With r2SCAN+rVV10, we obtain for Cs2PS4 (P21/m) a unit cell volume (14 atoms) of 489.3 Å³.

Calculations on YPb2 (Cmcm) with BEEF-vdW yield a unit cell volume (12 atoms) of 354.6 Å³ and a volume per atom of 29.55 Å³.

With MACE-MPA-0 (machine-learned potential), we obtain for tetragonal Hf₃ZrCN₃ (P4/mmm, #123) a unit cell volume of 95.71 Å³ and a number of atoms in the cell of 8.

Calculations on SbPbBiO6 (P312) with DFT-PBE yield a unit cell volume (Z = 1) of 142.9 Å³ and a volume per atom of 15.88 Å³.

With SevenNet-l3i5 (machine-learned potential), we obtain for TlBi (P4/mmm) (remark: doubtful: it relaxed to a cell whose proportions differ from the given one's by over 8%) a unit cell volume (2 atoms) of 65.46 Å³.

With MACE-MPA-0 (machine-learned potential), we obtain for triclinic Sn₃SiC₂ (P1, #1) a unit cell volume (6 atoms) of 120.3 Å³.

Calculations on cubic molybdic anhydride with DFT-r2SCAN yield a unit cell volume of 54.44 Å³ and a number of formula units Z of 1.

With DFT-r2SCAN, we obtain for La2W2C3 (C2/m) a unit cell volume (Z = 2) of 235.5 Å³.